Computed values

* TaCu3 (space group P4/mmm): GGA-PBEsol calculated electronic band gap 0.00 eV
* AgH3C5O3S (space group P-1): r²SCAN highest polar LO phonon frequency 3240 cm^-1